LDA run on Pt7NiGe2Si6 (Pm, No. 6) finished: unit-cell volume = 235.2 Å³, number of formula units Z = 1, volume per atom = 14.70 Å³
r²SCAN run on CuRh2Se4 (Fd-3m, No. 227) finished: unit-cell volume = 1095 Å³, number of formula units Z = 8
SOGGA run on Heusler MnPd2In finished: unit-cell volume = 248.3 Å³, number of atoms in the cell = 16
optPBE-vdW run on Ba2PoTe (P4/mmm, No. 123) finished: unit-cell volume (4 atoms) = 182.2 Å³
PBE run on ZrTiN2 (P-6m2, No. 187) finished: unit-cell volume = 43.49 Å³, number of formula units Z = 1
HSE06+D3(BJ) run on Nb2CSeTe (Cm) finished: unit-cell volume = 169.8 Å³, number of atoms in the cell = 10
r²SCAN run on tantalum diarsenide (TaAs2) (C2/m, No. 12) finished: unit-cell volume = 217.0 Å³, number of formula units Z = 4, volume per atom = 18.08 Å³
r²SCAN run on strontium pyroniobate (Sr2Nb2O7) (C2/m, No. 12) finished: unit-cell volume = 392.5 Å³, number of formula units Z = 2
SevenNet-0 (machine-learned potential) run on EuLuV2Se8 (I-4m2, No. 119) finished: unit-cell volume = 701.3 Å³, number of formula units Z = 2, volume per atom = 29.22 Å³
HSE06 run on barium thioaluminate (BaAl2S4) (I422, No. 97) finished: unit-cell volume (14 atoms) = 359.9 Å³, volume per atom = 25.70 Å³
PBE run on RbPrSe2 (P6_3/mmc, No. 194) finished: unit-cell volume = 270.8 Å³, number of atoms in the cell = 8, volume per atom = 33.85 Å³
LDA run on half-Heusler titanium cobalt antimonide (F-43m, No. 216) finished: unit-cell volume = 191.2 Å³, number of formula units Z = 4
r²SCAN run on LiC2Se2 (C2/m, No. 12) finished: unit-cell volume = 424.5 Å³, number of atoms in the cell = 20
r2SCAN+rVV10 run on aluminum antimonide (AlSb) (P4_2/mnm, No. 136) finished: unit-cell volume (8 atoms) = 245.3 Å³
r²SCAN run on Y3Ag8 (C2/m) finished: unit-cell volume (Z = 2) = 448.8 Å³, volume per atom = 20.40 Å³
vdW-DF run on Tl3H2F (I4/mmm, No. 139) finished: unit-cell volume = 296.8 Å³, number of formula units Z = 2
r2SCAN+rVV10 run on BiAlSe (P2_1/m, No. 11) finished: unit-cell volume = 179.3 Å³, number of formula units Z = 2
r²SCAN run on B2PSb (Pmc2_1, No. 26) finished: unit-cell volume = 116.8 Å³, number of atoms in the cell = 8
PBEsol run on In7P6Sb (Cm) finished: unit-cell volume = 743.3 Å³, number of atoms in the cell = 28
PET-OMat-S (machine-learned potential) run on Ni4InSn2Sb (Pmm2, No. 25) finished: unit-cell volume (Z = 1) = 133.4 Å³
r2SCAN+rVV10 run on L12 PdAu3 (Pm-3m) finished: unit-cell volume (4 atoms) = 66.21 Å³, volume per atom = 16.55 Å³
WC run on Pb5SnS6 (C2/m) finished: unit-cell volume = 620.7 Å³, number of atoms in the cell = 24
HSE06 run on NaSrHfNbO6 (P4/nmm, No. 129) finished: unit-cell volume = 261.0 Å³, number of formula units Z = 2
PET-OMATPES (a learned potential that was trained on r2SCAN), at its own relaxed structure and not DFT's run on FeBr2 (P-3m1) finished: unit-cell volume (3 atoms) = 78.96 Å³
r2SCAN+rVV10 run on RbPbF3 (Pna21) finished: unit-cell volume = 406.6 Å³, number of formula units Z = 4, volume per atom = 20.33 Å³
SevenNet-l3i5 (machine-learned potential) run on Ba2Hf2Se3Te3 (P-6m2, No. 187) finished: unit-cell volume = 324.3 Å³, number of formula units Z = 1
HSEsol+SOC run on ZrAuZn2 (Fm-3m, No. 225) finished: unit-cell volume = 257.1 Å³, number of atoms in the cell = 16
r2SCAN+SOC run on TaCuSi2 (P4/nmm, No. 129) finished: unit-cell volume (Z = 2) = 110.9 Å³
PET-OMat-S+D3(BJ) (machine-learned potential) run on ordered Cd0.25Zn0.75S (Amm2, No. 38) finished: unit-cell volume = 350.3 Å³, number of atoms in the cell = 16
r²SCAN run on BaAl3 (Cmcm, No. 63) finished: unit-cell volume (Z = 4) = 420.2 Å³
r2SCAN+rVV10 run on antiperovskite La3InN finished: unit-cell volume (5 atoms) = 134.0 Å³
MS0 run on Na2ScSbS4 (P2/m) finished: unit-cell volume (Z = 1) = 171.9 Å³, volume per atom = 21.49 Å³